{"formula": "tetragonal Zn₄MgSe₅", "sg": "I4̄m2, no. 119", "xc": "r2SCAN+rVV10", "unit cell volume [Å³]": 462.4, "number of formula units Z": 2}
{"formula": "hexagonal ReYC₂", "sg": "P6₃/mmc, no. 194", "xc": "r2SCAN", "unit cell volume [Å³]": 96.40, "number of formula units Z": 2}
{"formula": "cubic PdTa", "sg": "Pm3̄m, no. 221", "xc": "LDA+SOC", "unit cell volume [Å³]": 31.78, "number of formula units Z": 1, "volume per atom [Å³]": 15.89}
{"formula": "tetragonal PtFe₃", "sg": "P4/mbm, no. 127", "xc": "r2SCAN", "unit cell volume (Z = 2) [Å³]": 104.9, "volume per atom [Å³]": 13.11}
{"formula": "Si3GeSn2", "sg": "Cm", "xc": "PET-OMAD-S (machine-learned potential)", "unit cell volume [Å³]": 294.8, "number of atoms in the cell": 12, "volume per atom [Å³]": 24.57}
{"formula": "tetragonal Sc₄Te", "sg": "P4̄2₁c, no. 114", "xc": "PBEsol", "unit cell volume (Z = 2) [Å³]": 238.6}
{"formula": "1T-SnS₂", "xc": "PBE+D3(BJ)", "unit cell volume (Z = 1) [Å³]": 67.54, "volume per atom [Å³]": 22.51}
{"formula": "Ni2B", "sg": "I4/mcm", "xc": "HSE06", "unit cell volume (Z = 4) [Å³]": 102.1, "volume per atom [Å³]": 8.505}
{"formula": "rhombohedral BAl₆N₆Sb", "sg": "R3m, no. 160", "xc": "MACE-MPA-0 (machine-learned potential)", "unit cell volume (hexagonal axes, 42 atoms) [Å³]": 491.9}
{"formula": "hexagonal TiMo₃S₈", "sg": "P6̄m2, no. 187", "xc": "GFN1-xTB (tight binding)", "remark": "doubtful: it relaxed to a cell whose proportions differ from the given one's by over 8%", "unit cell volume (Z = 1) [Å³]": 213.7}
{"formula": "triclinic BeB₄C₂N₂", "sg": "P1, no. 1", "xc": "r2SCAN", "unit cell volume [Å³]": 74.43, "number of formula units Z": 1}
{"formula": "cubic perovskite SnPbO₃", "xc": "PBEsol+U+SOC", "unit cell volume [Å³]": 67.38, "number of atoms in the cell": 5}
{"formula": "rhombohedral SnPdSb₂", "sg": "R3m, no. 160", "xc": "PBEsol", "unit cell volume (hexagonal axes, 12 atoms) [Å³]": 359.2}
{"formula": "tetragonal RuSe₂", "sg": "P4₂/mnm, no. 136", "xc": "r2SCAN", "unit cell volume (Z = 2) [Å³]": 121.9}
{"formula": "rhombohedral NbSrN₂", "sg": "R3̄m, no. 166", "xc": "r2SCAN", "unit cell volume (hexagonal axes, 12 atoms) [Å³]": 159.2}
{"formula": "NaLi2Ca6N3Se3", "sg": "C2/m", "xc": "PET-OMAD-S (machine-learned potential)", "unit cell volume [Å³]": 557.7, "number of atoms in the cell": 30}